When hexagonal Ca2MgIr3 (P63/mmc) is calculated with DFT (r2SCAN), the energy width ΔE of the hyperbolic window is 0.00 eV and the average interband ε₂ between 800 and 2500 nm is 41.